Calculated properties

Compound & Space group & System & Method & Remark & Result \\
\hline
a-Ge$_{12}$Sb$_{11}$Te$_{77}$ & - & - & r²SCAN with HSE06's shift & a learned potential made the glass; this method failed a lab check: Tauc gap, between like materials & calculated band gap energy by the Tauc method 0.488 eV \\
orthorhombic Ho$_{3}$AsSeS & No. 44 & - & r²SCAN+rVV10 & - & plasma energy (minimum over polarisation directions) 4.79 eV; ω$_{p}$,mid/ω$_{p}$,max (principal values) 0.94; solar absorption efficiency of a flat surface 41 %; visible light transmittance of a film 10 nm thick 83 %; −ε′/ε″ (633 nm) 0.97; 633 nm reflectivity 46 % \\
triclinic HgGaCl & No. 2 & - & DFT-HSE06 & - & calculated E$_{g}$ 0.00 eV \\
tetragonal SrCa$_{2}$In$_{2}$N$_{4}$ & No. 142 & ISPIN = 1 & DFT-r2SCAN & - & calculated density 5.09 g/cm³; E$_{coh}$ per atom 3.95 eV/atom \\
InNbO4 & P2/c & neutral O vacancy, site 4g at 0.29 0.4 0.06, O-rich & DFT-r2SCAN & - & defect formation energy without geometry optimisation 5.56 eV; change in net magnetisation 0.0 Bohr magnetons \\
rock-salt ZnO & - & +3.6% shear, axes [110] and [001] & DFT (LDA) & - & strain energy per atom 3.426 meV/atom; shearing stress 3.281 GPa \\
triclinic Sc(NH$_{3}$)Br$_{3}$ & No. 2 & - & r²SCAN and r²SCAN+rVV10 & - & ε(0) 6.1 \\
TiN (001) bonded to ZrSiO$_{4}$ (101) (zircon structure) & - & - & r²SCAN+rVV10 & - & equilibrium interfacial distance d$_{0}$ 2.08 Å \\